DFT results

CeGa2 (P6/mmm) was studied in r2SCAN meta-GGA, where its density ρ equals 6.83 g/cc. Nb4Pd3PtSi8 (I-42m) was studied in r2SCAN meta-GGA, where its density ρ equals 7.614 g/cc, its mean nearest-neighbour (NN) spacing equals 2.564 Å, its cell parameter a equals 5.201 Å, its cell length c equals 17.91 Å and its average Pd-site bond length (8 nearest neighbors) equals 2.545 Å. Within r²SCAN+rVV10, ErH2(BH4) (I4/mmm) is found to have a density ρ of 4.35 g/cc and a ΔE vs. competing phases of 215 meV atom⁻¹. Within r²SCAN+rVV10, NbReO6 (P-1) is found to have a density ρ of 6.30 g/cc, a ΔE vs. competing phases of 100 meV atom⁻¹ and an atomisation energy per atom of 6.10 eV/atom. TiWN2 (Pnma) was studied in r2SCAN meta-GGA, where its density ρ equals 10.79 g/cc, its atomisation energy per atom equals 6.58 eV/atom and its density of states at the Fermi level equals 0.36 per eV per atom. Within r²SCAN+U, CaPu2F11 (Ibam) is found to have a density ρ of 5.25 g/cc. Ti4NbWAl6 (C2/m) was studied in r2SCAN meta-GGA, where its density ρ equals 5.484 g/cc, its mean nearest-neighbour (NN) spacing equals 2.767 Å, its cell parameter a equals 7.901 Å, its b-axis length equals 8.197 Å, its cell length c equals 6.215 Å and its β angle of the conventional unit cell equals 108.5 degrees. Sr3Eu3Mg2Si4O16 (P2/c) was studied in r2SCAN meta-GGA, where its density ρ equals 5.28 g/cc, its ΔE vs. competing phases equals 1 meV atom⁻¹ and its atomisation energy per atom equals 6.07 eV/atom. Experimentally, Al2Si2O5(OH)4 (Cc) has a density of 2.5 g/cm³ (nacrite). Within r²SCAN+rVV10, Al2Si2O5(OH)4 (Cc) is found to have a density ρ of 2.64 g/cc. Within r2SCAN meta-GGA, YTi5Al4 (P4/mmm) is found to have a density ρ of 4.145 g/cc, a mean nearest-neighbour (NN) spacing of 2.828 Å, a cell parameter a of 2.864 Å, a cell length c of 21.30 Å and an average first-shell bond length around the Ti site of 2.835 Å. Within r²SCAN+rVV10, ZrZnBi2 (Pnma) is found to have a density ρ of 9.93 g/cc, a ΔE vs. competing phases of 86 meV atom⁻¹, an atomisation energy per atom of 3.41 eV/atom and a density of states at the Fermi level of 0.36 per eV per atom. amorphous Sn0.38In0.32Si0.3O1.84 was studied in r²SCAN+rVV10 (remark: a learned potential made the glass), where its density ρ equals 5.36 g/cc. amorphous Si0.61Li0.25B0.14O1.555 was studied in r²SCAN+rVV10 (remark: a learned potential made the glass), where its density ρ equals 2.29 g/cc. TiAl5 (Cmmm) was studied in r2SCAN meta-GGA, where its density ρ equals 3.21 g/cc, its ΔE vs. competing phases equals 79 meV atom⁻¹, its atomisation energy per atom equals 3.99 eV/atom and its density of states at the Fermi level equals 0.66 per eV per atom. Within r2SCAN meta-GGA, Al3NbO6 (Cmcm) is found to have a density ρ of 4.50 g/cc, a ΔE vs. competing phases of 65 meV atom⁻¹ and an atomisation energy per atom of 6.49 eV/atom. Within r²SCAN+rVV10, amorphous Sb0.09Te0.54Se0.37 is found to have a density ρ of 5.374 g/cc, a Young's modulus of 17.992 GPa, an average coordination number of 2.229 and a bond length (mean) of 2.686 Å. Within r²SCAN+rVV10, amorphous Ge0.11Sb0.34Se0.55 (remark: a learned potential made the glass) is found to have a density ρ of 4.983 g/cc, a Young's modulus of 18.841 GPa, an average coordination number of 2.633, a bond length (mean) of 2.593 Å and a ΔE_form of -0.154 eV/atom. Within r2SCAN meta-GGA, Ba2Sr6IrPd (Fm-3m) is found to have a density ρ of 4.02 g/cc. Sr4Hf4O11 (Amm2) was studied in r2SCAN meta-GGA, where its density ρ equals 7.584 g/cc, its mean nearest-neighbour (NN) spacing equals 2.176 Å, its cell parameter a equals 8.255 Å, its b-axis length equals 8.090 Å, its cell length c equals 8.133 Å and its average first-shell bond length around the Hf site equals 2.065 Å. When BiTeBr (P3m1) is measured, the density is 6.65 g/cm³. Within r²SCAN+D3(BJ), BiTeBr (P63mc) is found to have a density ρ of 6.543 g/cc, a mean nearest-neighbour (NN) spacing of 3.049 Å, a cell parameter a of 4.287 Å, a cell length c of 13.28 Å and an average Te-site bond length (3 nearest neighbors) of 3.023 Å. Sc2SiBr2 (P-3m1) was studied in r2SCAN meta-GGA, where its density ρ equals 3.63 g/cc, its atomisation energy per atom equals 4.51 eV/atom and its density of states at the Fermi level equals 0.146 per eV per atom. Ca5La5Ge6 (Amm2) was studied in r2SCAN meta-GGA, where its density ρ equals 4.72 g/cc, its ΔE vs. competing phases equals 23 meV atom⁻¹, its atomisation energy per atom equals 4.15 eV/atom and its density of states at the Fermi level equals 0.31 per eV per atom. Within r2SCAN meta-GGA, TiIrAuCu (Pmmm) is found to have a density ρ of 14.31 g/cc, a mean nearest-neighbour (NN) spacing of 2.646 Å, a cell parameter a of 3.685 Å, a b-axis length of 3.799 Å, a cell length c of 4.151 Å and an average Au-site bond length (12 nearest neighbors) of 2.745 Å. CH4N2Se (Pnma) was studied in HSE06+D3, where its density ρ equals 2.095 g/cc, its mean nearest-neighbour (NN) spacing equals 1.160 Å, its cell parameter a equals 7.743 Å, its b-axis length equals 8.827 Å, its cell length c equals 5.706 Å and its average first-shell bond length around the Se site equals 1.869 Å. Within r²SCAN+rVV10, amorphous ZrLuOxNy (Zr:Lu = 67:33, O:N = 50:50) (remark: a learned potential made the glass) is found to have a density ρ of 6.73 g/cc. Within r²SCAN+rVV10, amorphous Zn64In36 oxide (remark: a learned potential made the glass) is found to have a density ρ of 6.13 g/cc. Li2FeGe (F-43m) was studied in r2SCAN meta-GGA, where its density ρ equals 4.43 g/cc, its ΔE vs. competing phases equals 159 meV atom⁻¹, its atomisation energy per atom equals 3.06 eV/atom and its density of states at the Fermi level equals 0.41 per eV per atom. As measured, CsPbF3 (Pm-3m) has a density of 6 g/cm³. Within r²SCAN+rVV10, cesium lead trifluoride (CsPbF3) (P4mm) is found to have a density ρ of 6.03 g/cc, a ΔE vs. competing phases of 16 meV atom⁻¹ and an atomisation energy per atom of 4.04 eV/atom. Within GGA-PBEsol, Fe2Pd9Cu (P4/mmm) is found to have a density ρ of 11.22 g/cc, a mean nearest-neighbour (NN) spacing of 2.679 Å, a cell parameter a of 3.826 Å, a cell length c of 11.45 Å and an average Pd-site bond length (12 nearest neighbors) of 2.703 Å. LaAg8Mn7F48 (P1) was studied in r²SCAN+U, where its density ρ equals 4.52 g/cc and its ΔE vs. competing phases equals 33 meV atom⁻¹. Within DFT-LDA, Ni5SiBi (Cmcm) is found to have a density ρ of 9.65 g/cc and a density of states at the Fermi level of 0.80 per eV per atom. Within r²SCAN+rVV10, TiSnWO7 (P21/c) is found to have a density ρ of 6.73 g/cc, a ΔE vs. competing phases of 15 meV atom⁻¹ and an atomisation energy per atom of 6.19 eV/atom.